DFT results

Compound; Method; Result
YZn (B₂) structure at a richness in zinc of 0.8; PBE; "mean work function 3.38 eV; mean surface stress 0.732 N/m"
AuIn₂ (C₁) structure at a richness in indium of 0.2; PBE; "mean work function 4.10 eV; spread of the work function 142 meV; mean surface stress 0.604 N/m"